DFT results

Crystal & Symmetry & Theory & Volume of the unit cell (Z = 2) [Å³] \\
\hline
Fe2Co5Ni2Pd3 & C2/m & EAM (force field) & 294.3 \\